When NaBaAgSnTe4 (I-4, #82) is calculated with DFT (r2SCAN), the conventional cell volume is 573.3 Å³ and the number of formula units Z is 2.

We ran PET-OMat-S (machine-learned potential) on ordered Sc0.5In0.25Al0.25N (C2/m, #12) and found that its unit cell volume is 178.4 Å³ and its number of atoms in the cell is 16.

We ran DFT (PBEsol) on TaNb2N3 (I4/mmm, #139) and found that its unit-cell volume (Z = 2) is 126.1 Å³.

When CuFe4Au3O12 (Im-3, #204) is calculated with DFT (r2SCAN), the volume of the conventional unit cell is 420.4 Å³ and the number of atoms in the cell is 40.

We ran DFT (r2SCAN) on half-Heusler LiZnAs (F-43m) and found that its unit cell volume (Z = 4) is 205.9 Å³ and its volume per atom is 17.16 Å³.

We ran DFT (r2SCAN) on GaAl5P5As (P3m1, #156) and found that its cell volume V is 250.0 Å³ and its number of atoms in the cell is 12.

We ran DFT (r2SCAN) on thortveitite-type indium disilicate and found that its volume of the conventional unit cell is 263.8 Å³, its number of atoms in the cell is 22 and its volume per atom is 11.99 Å³.

We ran PET-OMAD-S (machine-learned potential) on HfTa4C3N (Cm) and found that its unit-cell volume (Z = 2) is 217.1 Å³.

When Fe2Co3 (P3m1) is calculated with CHGNet 0.3.0 (machine-learned potential), the unit-cell volume is 109.0 Å³, the number of atoms in the cell is 10 and the volume per atom is 10.90 Å³.

When NbPt8 (I4/mmm, #139) is calculated with OFR2, the unit cell volume is 274.4 Å³, the number of atoms in the cell is 18 and the volume per atom is 15.25 Å³.

When CaZnC2O6 (R-3, #148) is calculated with DFT (PBE), the unit cell volume (hexagonal axes, 30 atoms) is 333.6 Å³.

We ran DFT (PBEsol) on chalcopyrite silver gallium selenide and found that its conventional cell volume (16 atoms) is 388.8 Å³.

We ran EAM (force field) on TaNi7 (P-6m2, #187) and found that its volume of the unit cell (Z = 1) is 92.08 Å³.

We ran PBE+D3 on 6H-B Ba3NiSb2O9 and found that its unit-cell volume is 421.8 Å³ and its number of formula units Z is 2.

We ran DFT (r2SCAN) on ScPd3H4 (Pm-3m, #221) and found that its conventional cell volume is 73.44 Å³, its number of atoms in the cell is 8 and its volume per atom is 9.180 Å³.

We ran rev-vdW-DF2 on ordered Bi2Te2.5S0.5 (R-3m, #166) and found that its cell volume (hexagonal axes) is 999.6 Å³ and its number of atoms in the cell is 30.

When ordered Cd0.25Zn0.75Se0.125S0.125Te0.75 (Cm, #8) is calculated with DFT (r2SCAN), the unit cell volume (32 atoms) is 901.4 Å³.

We ran DFT (r2SCAN) on ordered Hf0.5Zr0.5PdCuAl (P-4m2, #115) and found that its volume of the conventional unit cell is 125.4 Å³ and its number of atoms in the cell is 8.

When Rh4IrPt4 (I4/mmm, #139) is calculated with DFT (r2SCAN), the volume of the unit cell is 260.3 Å³ and the number of atoms in the cell is 18.

We ran DFT (PBEsol) on Sc6AlGaSi4 (C2/m, #12) and found that its volume of the conventional unit cell is 437.2 Å³, its number of formula units Z is 2 and its volume per atom is 18.22 Å³.

When LiC12 (P6/mmm, #191) is calculated with r2SCAN+D3(BJ), the unit cell volume is 110.2 Å³, the number of atoms in the cell is 13 and the volume per atom is 8.475 Å³.

When KAu4In2 (I4/mmm, #139) is calculated with DFT (r2SCAN), the volume of the conventional unit cell is 301.7 Å³ and the number of atoms in the cell is 14.

When Ta3NbN4O4 (Cm, #8) is calculated with DFT (PBEsol), the volume of the conventional unit cell is 322.1 Å³, the number of formula units Z is 2 and the volume per atom is 13.42 Å³.

We ran DFT (r2SCAN) on TaNiPt2 (Pmmn, #59) and found that its unit cell volume is 115.8 Å³ and its number of atoms in the cell is 8.

We ran DFT (r2SCAN) on ordered Cs2SnBr1.5Cl0.5I2 (C2/m, #12) and found that its cell volume V (28 atoms) is 1282 Å³ and its volume per atom is 45.79 Å³.

When Pt2RuNiSi4 (Pm, #6) is calculated with DFT (PBEsol), the unit cell volume (8 atoms) is 110.4 Å³ and the volume per atom is 13.80 Å³.

When LaPtSn (F-43m, #216) is calculated with DFT (PBEsol), the unit cell volume is 312.6 Å³, the number of atoms in the cell is 12 and the volume per atom is 26.05 Å³.

We ran DFT (r2SCAN) on thenardite (sodium sulfate) (Fddd, #70) and found that its unit cell volume is 698.9 Å³, its number of formula units Z is 8 and its volume per atom is 12.48 Å³.

We ran SevenNet-0 (machine-learned potential) on AgAl (P-6m2, #187) and found that its unit-cell volume (Z = 1) is 34.01 Å³.

We ran DFT (r2SCAN) on Hf2Mn3Si (P63/mmc) and found that its unit-cell volume is 180.6 Å³, its number of formula units Z is 2 and its volume per atom is 15.05 Å³.

When PbCdOCl2 (P2_1/c, #14) is calculated with hybrid DFT (HSE06), the unit cell volume (20 atoms) is 471.7 Å³.

When Pd8Ge2Bi (C2/m, #12) is calculated with DFT (r2SCAN), the unit-cell volume is 354.6 Å³ and the number of formula units Z is 2.